First-principles data

[DFT-r2SCAN] tetragonal Ir2InAl (P4/mmm, no. 123): worst-axis resistivity scaling figure of merit ρ_0 × λ = 15.2 ×10⁻¹⁶ Ω m²
[DFT-r2SCAN] hexagonal Hf6Sn2As (P-62m, no. 189): worst-axis resistivity scaling figure of merit ρ_0 × λ = 85.3 ×10⁻¹⁶ Ω m²
[DFT-r2SCAN] hexagonal Ti6RuSn2 (P-62m, no. 189): worst-axis resistivity scaling figure of merit ρ_0 × λ = 38.4 ×10⁻¹⁶ Ω m²
[DFT-r2SCAN] Sr2PtGa2 (C2/m): worst-axis resistivity scaling figure of merit ρ_0 × λ = 54.1 ×10⁻¹⁶ Ω m²
[DFT-r2SCAN] Sr2TaIr4Ge3 (P-4m2): worst-axis resistivity scaling figure of merit ρ_0 × λ = 140 ×10⁻¹⁶ Ω m²
[DFT-r2SCAN] Pd12GeBi3 (P4/mmm): worst-axis resistivity scaling figure of merit ρ_0 × λ = 20.0 ×10⁻¹⁶ Ω m²
[DFT-r2SCAN] rhombohedral Sr2Ag12Al5 (R-3m, no. 166): worst-axis resistivity scaling figure of merit ρ_0 × λ = 22.7 ×10⁻¹⁶ Ω m²
[r2SCAN+rVV10] monoclinic Y3CTe2 (C2/c, no. 15): worst-axis resistivity scaling figure of merit ρ_0 × λ = 50.2 ×10⁻¹⁶ Ω m²